{"compound": "Mg₈Sn₈Sb₁₅As", "space_group": "C2, No. 5", "method": "HSE06", "cell volume V [Å³]": 2186, "number of formula units Z": 2}